When Co2MgP (#62) is calculated with r²SCAN, the ΔE_hull is 138 meV atom⁻¹, the energy of cohesion is 3.97 eV per atom, the electronic DOS g(EF) is 0.34 per eV per atom, the band value of the electronic specific heat coefficient is 3.20 mJ/(mol K²) and the density is 5.76 g/cm^3.

We ran r²SCAN on Ca3AuIn3Ge2 (P-62m) and found that its ΔE_hull is 0.0 meV atom⁻¹, its energy of cohesion is 3.42 eV per atom, its electronic DOS g(EF) is 0.17 per eV per atom, its band value of the electronic specific heat coefficient is 3.69 mJ/(mol K²), its density is 6.33 g/cm^3 and its formation energy per atom including spin-orbit coupling is -0.694 eV per atom.

We ran r²SCAN on SnGa3Sr4 (#25) and found that its ΔE_hull is 60 meV atom⁻¹, its energy of cohesion is 2.94 eV per atom, its electronic DOS g(EF) is 0.59 per eV per atom, its band value of the electronic specific heat coefficient is 11.04 mJ/(mol K²), its density is 4.38 g/cm^3 and its formation energy per atom including spin-orbit coupling is -0.574 eV per atom.

When NaAu5 (P6/mmm) is calculated with r2SCAN, harmonic, at constant volume, the r²SCAN-calculated harmonic lattice heat capacity Cv at 298 K is 146.4 J/(mol K).

When Y5Ca3 (#123) is calculated with r²SCAN, the ΔE_hull is 44 meV atom⁻¹, the energy of cohesion is 3.31 eV per atom, the electronic DOS g(EF) is 0.54 per eV per atom, the band value of the electronic specific heat coefficient is 10.08 mJ/(mol K²) and the density is 3.18 g/cm^3.

When Ba2TiRuO6 (P4/mmm) (P4/mmm order with 33% unlike pairs) is calculated with PBEsol+DMFT, the γ is 21.92 mJ/(mol K²).

When Rb2Ni(H2P2O7)2·2H2O (P-1) is calculated with r2SCAN+U, the Cv(50 K) is 102 J/(mol K), the Cv(100 K) is 198 J/(mol K), the Cv(200 K) is 332 J/(mol K), the Cv(298 K) is 425 J/(mol K), the Cv(600 K) is 586 J/(mol K) and the Cv(1000 K) is 670 J/(mol K).

We ran r²SCAN on Au5Cu (#38) and found that its ΔE_hull is 35 meV atom⁻¹, its energy of cohesion is 3.49 eV per atom, its electronic DOS g(EF) is 0.28 per eV per atom, its band value of the electronic specific heat coefficient is 3.96 mJ/(mol K²), its density is 17.34 g/cm^3 and its formation energy per atom including spin-orbit coupling is 0.007 eV per atom.